We ran HSEsol on F11N2O13PSZr4 (#1) and found that its magnetic moment is 0.00 μB/formula unit. We ran r2SCAN+rVV10 on La8Mg2P3S6 (#166) and found that its magnetic moment is 0.00 μB/formula unit. When HfSbZr (#62) is calculated with r2SCAN meta-GGA, the magnetic moment is 0.00 μB/formula unit. We ran r2SCAN meta-GGA on LiPb3 (#221) and found that its magnetic moment is 0.00 μB/formula unit. When IrReW6 (#200) is calculated with r2SCAN meta-GGA, the magnetic moment is 0.00 μB/formula unit. When jadeite-type NaAlGe2O6 (C2/c) is calculated with r2SCAN meta-GGA, the magnetic moment is 0.00 μB/formula unit. We ran HISS on Co5Mo2Rh (#38) (remark: other calculations of this phase find no net moment) and found that its magnetic moment is 8.81 μB/formula unit. We ran r2SCAN meta-GGA on spinel cadmium indium selenide (#227) and found that its magnetic moment is 0.00 μB/formula unit.